Simulation summary

formula; symmetry; functional; result
La3YAu2; Pmc21; DFT (r2SCAN); "mean La Bader volume 26.4 Å³; mean Y Bader volume 20.8 Å³; mean Au Bader volume 38.7 Å³"
KCrV₂O₇; P2/c; r2SCAN+U; "mean K Bader volume 18.8 Å³; mean Cr Bader volume 7.6 Å³; mean V Bader volume 6.6 Å³; mean O Bader volume 13.2 Å³"
Sm₃CuSnS₇; P6₃; DFT (r2SCAN); "mean Sm Bader volume 17.8 Å³; mean Cu Bader volume 13.6 Å³; mean Sn Bader volume 16.4 Å³; mean S Bader volume 26.2 Å³"
TiNbNi; Fmmm; DFT (r2SCAN); "mean Ti Bader volume 11.2 Å³; mean Nb Bader volume 18.1 Å³; mean Ni Bader volume 15.8 Å³"
CaIn6Sn5; Immm; DFT (r2SCAN); "mean Ca Bader volume 15.6 Å³; mean In Bader volume 27.0 Å³; mean Sn Bader volume 28.9 Å³"
CaYCuTe₃; P2₁/m; r2SCAN+rVV10; "mean Ca Bader volume 15.1 Å³; mean Y Bader volume 16.0 Å³; mean Cu Bader volume 15.4 Å³; mean Te Bader volume 42.5 Å³"
CmF₃; P6₃/mmc; DFT (r2SCAN); "mean atomic basin volume of curium from Bader analysis 15.7 Å³; mean F Bader volume 11.9 Å³"
C₁₆H₁₁FeNO₅S₂; P1̄; r2SCAN+rVV10; "mean N Bader volume 15.7 Å³; mean H Bader volume 6.1 Å³; mean Fe Bader volume 9.4 Å³; mean C Bader volume 9.9 Å³; mean O Bader volume 18.8 Å³; mean S Bader volume 25.5 Å³"